Computed values

* SrCoGa5 in P4/mmm: rev-vdW-DF2 DOS within ~0.4 eV of E_F 0.435 states/eV per atom
* Tm(HCO2)3 in R3m: r²SCAN shifted to the HSE06 gap refractive index for 589 nm light polarised normal to the c axis 1.74, n (E ∥ c, λ = 589 nm) 1.71
* L21 Fe₂CrAl: Meep, on r²SCAN wire-grid PER at 193 nm 19.8 dB, wire grid polarizer transmission (193 nm) 28 %
* yttrium gallium telluride Y₅GaTe₄ in I4/m: r²SCAN+rVV10 interband ε_2 at 0.5 eV 12, interband ε_2 at 0.75 eV 5.6, interband ε_2 at 1 eV 4.4, interband ε_2 at 1.25 eV 8.6, interband ε_2 at 1.5 eV 11, interband ε_2 at 2 eV 8.2
* gold boride Au₂B in P6₃/mmc: DFT-PBEsol cell parameter a 3.102 Å, unit cell dimension c 10.14 Å, crystal density 15.91 g/cm^3, average nearest-neighbour interatomic distance 2.268 Å
* lanthanum scandium indium nitride LaSc₂InN in P4/mmm: DFT-r2SCAN cell volume per atom 21.2 Å3/atom
* sodium lead cobalt hydride NaPbCoH₆ in F4̄3m: DFT-PBEsol ΔE_f -0.07 eV atom⁻¹
* Pt3Ga7 in Im-3m: DFT-r2SCAN single-crystal elastic constant C11 218 GPa, single-crystal elastic constant C12 84.0 GPa, single-crystal elastic constant C44 48.8 GPa
* barium calcium germanide BaCa₂Ge₄ in Immm: DFT-r2SCAN single-crystal elastic constant C44 31.8 GPa, single-crystal elastic constant C55 27.8 GPa, single-crystal elastic constant C66 41.3 GPa
* TiN (100) (Fm3̄m)/BaGeO₃ (001) (P2₁2₁2₁) interface: r²SCAN+rVV10 shortest distance across the interface 2.20 Å, interfacial dipole 1.63 eV
* CaIrPdGa₂ intermetallic in P4/nmm: DFT-r2SCAN principal component of the electric field gradient at the calcium site 2.01 ×10²¹ V/m², Ca quadrupolar asymmetry parameter η_Q 0.00, magnitude of the Ca quadrupole coupling constant 1.98 MHz, max. NQR freq. (Ca) 0.424 MHz, principal component of the electric field gradient at the palladium site 6.25 ×10²¹ V/m², Pd quadrupolar asymmetry parameter η_Q 0.00
* Ba3AlP3 in Cmce: HSE06 + SOC relaxation-time-normalized electrical conductivity of the undoped crystal parallel to the a axis at 900 K 0.00097 ×10¹⁸ per Ω m s, intrinsic b-axis conductivity normalised by the relaxation time τ at 900 K 0.0026 ×10¹⁸ per Ω m s, ratio of c-axis electrical conductivity to relaxation time at 900 K without doping 0.0031 ×10¹⁸ per Ω m s
* rubidium sodium scandium antimonide Rb₂NaScSb₂ in Ibam: r²SCAN+rVV10 principal component of the electric field gradient at the rubidium site -0.96 ×10²¹ V/m², Rb quadrupolar asymmetry parameter η_Q 0.67, magnitude of the Rb quadrupole coupling constant 3.09 MHz, max. NQR freq. (Rb) 1.66 MHz, principal component of the electric field gradient at the sodium site -0.78 ×10²¹ V/m², Na quadrupolar asymmetry parameter η_Q 0.87
* Ti₃Sn intermetallic in Pmmn: DFT-r2SCAN Curie–Weiss temperature -339 K
* AgZn3Al in Cm: DFT-r2SCAN R(450 nm) 75 %, R(550 nm) 80 %, R(633 nm) 81 %, R(650 nm) 81 %
* DyMgSn intermetallic in I4/mmm: DFT-r2SCAN maximum phonon frequency 289 cm⁻¹, average phonon wavenumber 139 cm⁻¹, Debye characteristic temperature from the first moment of the phonon spectrum 268 K, maximum phonon gap 0 cm⁻¹, vibrational zero-point energy 25.9 meV/atom, heat capacity per unit mass at constant volume and 298 K 0.234 kJ/(kg K)
* Fm-3m CoSi2(110) on C2/c BiVO4(010), fit 3: r²SCAN+rVV10 (remark: this method failed a lab check: work of separation) interfacial work of separation 1.43 J m-2
* Ti₃NiIr₂Al₃ intermetallic in P6̄2m: DFT-r2SCAN per-atom electron population of the occupied Al(3p) states 2.5, Al 3p-band center vs. E_F (occupied states) -3.39 eV
* Ni₄VO₄(PO₄)F₂ in P2₁/c: r²SCAN+U (remark: the magnetic order is undecided) magnetic moment per atom 0.12 μB/atom
* lanthanum yttrium aluminum germanide LaYAlGe in Amm2: DFT-r2SCAN per-atom electron population of the occupied Al(3p) states 2.1, Al 3p-band center vs. E_F (occupied states) -2.19 eV, per-atom electron population of the occupied Ge(4s) states 1.3, Ge 4s-band center vs. E_F (occupied states) -8.65 eV, per-atom electron population of the occupied Ge(4p) states 3.1, Ge 4p-band center vs. E_F (occupied states) -2.46 eV
* barium palladium tin silicide BaPdSnSi₂ in I4mm, sheared by +1.5% between the [001] and [110] axes: DFT-r2SCAN average nearest-neighbour interatomic distance 2.731 Å, d_min(Sn–first shell) 2.776 Å, maximum first-shell Sn–neighbour separation r_max 2.804 Å
* C₁₃H₁₁CdCl₂NO₅ in P2₁: r²SCAN+rVV10 E above hull 168 meV/atom, energy of cohesion 5.00 eV atom⁻¹, crystal density 2.11 g/cm^3
* magnesium boron nitride in P4/mmm: WC lowest zone-center optical phonon frequency (negative if imaginary) 148.4 cm⁻¹
* RbAsS2 in Cc: Hartree-Fock cell volume per atom 37.3 Å3/atom